Calculated properties

At the PET-MAD-S 1.6 (machine-learned potential) level, ordered AlP0.5As0.5 in P3m1, trigonal (+3.6% (0001) biaxial strain, out-of-plane dimension fixed) shows a strain energy per atom of 31.00 meV/atom and an average in-plane normal stress (+ tensile, − compressive) of 5.910 GPa.
At the r²SCAN+D3(BJ) level, SiC (carborundum) in Cmmm, orthorhombic (under +2.25% shear between [010] and [100]) shows a strain energy per atom of 0.302 meV/atom and a shear stress τ of 0.326 GPa.
According to MACE-MPA-0 (machine-learned potential), ε-dititanium nitride in P42/mnm, tetragonal (under biaxial strain of +2.4% in the (001) plane) has a strain energy per atom of 15.53 meV/atom and an average in-plane normal stress (+ tensile, − compressive) of 7.997 GPa.
At the PET-OMat-S (machine-learned potential) level, hexagonal dilithium peroxide (under biaxial strain of +1.5% in the (11-20) plane) shows a strain energy per atom of 1.782 meV/atom and an average in-plane normal stress (+ tensile, − compressive) of 2.293 GPa.
According to PBE+D3(BJ), zinc-blende CdTe in F-43m (+1.5% shear strain between [110] and [001]) has a strain energy per atom of 0.450 meV/atom and a shear stress τ of 0.281 GPa.
According to GFN1-xTB (tight binding), B3 beryllium selenide (uniaxial [111] strain of +0.75%) has a strain energy per atom of 0.584 meV/atom and a uniaxial tensile stress (negative in compression) of 1.469 GPa.
At the GFN1-xTB (tight binding) level, AlB3N4 in P-4m2, tetragonal (under biaxial strain of -2.25% in the (100) plane) shows a strain energy per atom of 16.26 meV/atom and an average in-plane normal stress (+ tensile, − compressive) of -16.74 GPa.
According to Tersoff (force field), zinc blende Si0.5Ge0.5 (under biaxial strain of -0.5% in the (001) plane) has a strain energy per atom of 0.513 meV/atom and an average in-plane normal stress (+ tensile, − compressive) of -0.776 GPa.
According to PET-OMat-S (machine-learned potential), chromium manganese selenide (Cr3MnSe4) in P2/m, monoclinic (uniaxial [100] strain of +2.4%) has a strain energy per atom of 1.815 meV/atom and a uniaxial tensile stress (negative in compression) of 1.321 GPa.
According to PET-MAD-S 1.6 (machine-learned potential), Ga2AlN3 in P3m1 (+1.6% biaxial strain in the (10-10) plane, other dimensions held) has a strain energy per atom of 8.059 meV/atom and an average in-plane normal stress (+ tensile, − compressive) of 7.023 GPa.
According to DFT (PBEsol), delafossite CuGaO2 in R-3m (-1.2% biaxial strain in the (0001) plane) has a strain energy per atom of 3.055 meV/atom and an average in-plane normal stress (+ tensile, − compressive) of -3.619 GPa.
At the DFT (PBEsol) level, half-Heusler NiScSb (under biaxial strain of +0.75% in the (001) plane) shows a strain energy per atom of 1.445 meV/atom and an average in-plane normal stress (+ tensile, − compressive) of 1.769 GPa.
According to PET-OMat-S (machine-learned potential), perovskite potassium metatantalate (+2.4% (001) biaxial strain, out-of-plane dimension fixed) has a strain energy per atom of 20.84 meV/atom and an average in-plane normal stress (+ tensile, − compressive) of 9.985 GPa.
According to DFT-LDA, zinc aluminate spinel in Fd-3m, cubic (uniaxial [001] strain of +1.6%) has a strain energy per atom of 1.420 meV/atom and a uniaxial tensile stress (negative in compression) of 3.101 GPa.
According to DFT (PBEsol), Li6AsO5Cl in F-43m, cubic (+2.25% (001) biaxial strain, out-of-plane dimension fixed) has a strain energy per atom of 3.893 meV/atom and an average in-plane normal stress (+ tensile, − compressive) of 2.807 GPa.
At the GFN1-xTB (tight binding) level, cubic aluminum monophosphide (under biaxial strain of -1.5% in the (001) plane) shows a strain energy per atom of 3.136 meV/atom and an average in-plane normal stress (+ tensile, − compressive) of -1.609 GPa.